First-principles data

| crystal | space group | functional | result |
|---|---|---|---|
| tetragonal Ba1 Mg1 Sr2 | P4/mmm | MACE-MPA-0 (machine-learned potential) | volume of the conventional unit cell (Z = 1) 190.6 Å³ |
| tetragonal yttrium nickel borocarbide | I4/mmm | DFT (PBEsol) | volume of the conventional unit cell (12 atoms) 126.7 Å³ |
| orthorhombic Ag4 Ga1 Y1 | Cmmm | PET-OMat-S (machine-learned potential) | volume of the conventional unit cell 241.8 Å³; number of atoms in the cell 12; volume per atom 20.15 Å³ |
| wolframite-type MnReO4 | - | r2SCAN meta-GGA | volume of the conventional unit cell 133.9 Å³; number of atoms in the cell 12; volume per atom 11.16 Å³ |
| hcp Eu | P63/mmc | r2SCAN meta-GGA | volume of the conventional unit cell 85.38 Å³; number of atoms in the cell 2 |
| tetragonal sodium tetrathioarsenate | I-42m | r2SCAN meta-GGA | volume of the conventional unit cell (16 atoms) 427.2 Å³; volume per atom 26.70 Å³ |
| tetragonal Hf1 O8 Si2 Th1 | I-4m2 | MACE-MPA-0 (machine-learned potential) | volume of the conventional unit cell (Z = 2) 297.1 Å³ |
| Mg3Co4ZnGe3Sb | P4/nmm | r2SCAN meta-GGA | volume of the conventional unit cell 377.5 Å³; number of atoms in the cell 24 |
| tetragonal Ru5 Si4 W1 | P4/mmm | PET-MAD-S 1.6 (machine-learned potential) | volume of the conventional unit cell 128.0 Å³; number of atoms in the cell 10 |
| cubic Au1 Ge1 Sc1 | F-43m | PET-MAD-S 1.6 (machine-learned potential) | volume of the conventional unit cell 243.4 Å³; number of formula units Z 4 |
| pyrite-type RuS2 | Pa-3 | r2SCAN meta-GGA | volume of the conventional unit cell 178.5 Å³; number of atoms in the cell 12 |
| tetragonal As1 Ru1 Si1 Zr1 | P4/nmm | r2SCAN meta-GGA | volume of the conventional unit cell 135.6 Å³; number of formula units Z 2 |